## YbBe13 (space group Fm-3c)
r2SCAN results
dNN(Be–Be): 2.14 Å
NN Yb–Be separation: 2.99 Å

## pyrochlore Tb2Ti2O7
r2SCAN+rVV10 results
formation energy: -3.73 eV/atom

## Ca0.7Mg0.2La0.1 glass
r2SCAN results
remark: a learned potential made the glass; this method failed its lab check
combined electronic and vibrational thermal conductivity at 100 K: 2.51 W/m-K
combined electronic and vibrational thermal conductivity at 150 K: 3.65 W/m-K
combined electronic and vibrational thermal conductivity at 200 K: 4.78 W/m-K
combined electronic and vibrational thermal conductivity at 250 K: 5.90 W/m-K
combined electronic and vibrational thermal conductivity at 400 K: 9.23 W/m-K
combined electronic and vibrational thermal conductivity at 500 K: 11.4 W/m-K

## B13C2 (space group R-3m), (10-11) surface, ending in half a plane of B over C
r2SCAN results
outward relaxation of surface B atoms relative to the slab center: -0.18 Å

## RbLaGe(CN2)4 (space group I-4)
r2SCAN results
principal EFG component Vzz at the C site: -3.58 ×10²¹ V/m²
asymmetry parameter η of the C EFG tensor: 0.10

## ilmenite-type ZnGeO3 (space group R-3), Al on Ge's site
r2SCAN with HSE06 band edges results
remark: further charges may be stable
acceptor ionization energy (0/−): 1.02 eV
Ec − ε(0/−): 3.40 eV

## Li2Cu (space group P4/mmm, tetragonal), on the lattice of Ag2Cu
r2SCAN results
ρλ figure of merit for c-axis transport: 13.77 10⁻¹⁶ Ω m²

## Al2O3-doped SiO2 glass (19.8 mol% Al2O3)
r2SCAN+rVV10 results
remark: a learned potential made the glass
ρ: 2.305 g/cm3
Young's modulus E: 81.234 GPa
mean coordination of the cations: 4.042
average bond length d_avg: 1.667 Å
formation energy per atom (E_form): -2.998 eV/atom

## Be2Sn2AsP3 (space group C2, monoclinic), hole carriers
r2SCAN+SOC results
remark: The undoped crystal's own electrons and holes change the coefficient by 10 μV/K or more up to 10¹⁸ per cm³ at 900 K, and the second set's often at heavier doping and lower temperature too. Those values hang on the gap, and on giving electrons and holes the same relaxation time. r2SCAN usually makes a gap too narrow. HSE06 gives these bands a gap of 1.44 eV
thermopower at 600 K for a doping level of 1e+18 cm⁻³: 537 uV/K
thermopower at 600 K for a doping level of 1e+19 cm⁻³: 344 uV/K
thermopower at 600 K for a doping level of 1e+20 cm⁻³: 183 uV/K
thermopower at 600 K for a doping level of 1e+21 cm⁻³: 76 uV/K

## Y3Ag2In9 (space group Immm, orthorhombic)
r2SCAN results
wavelength of the reflectance dip: 520 nm
reflectivity at the bottom of the spectral dip: 59 %

## YZnAsO (space group P4/nmm, tetragonal), Zr_Y defect
HSE06 results
remark: further charges may be stable
ε(+/0) − Ev: 1.35 eV
donor ionization energy (+/0): 0.45 eV

## SrMgCu2 (space group Pmmn, orthorhombic)
r2SCAN results
intensity reflection coefficient at 450 nm: 62 %
intensity reflection coefficient at 550 nm: 71 %
intensity reflection coefficient at 633 nm: 76 %
intensity reflection coefficient at 650 nm: 76 %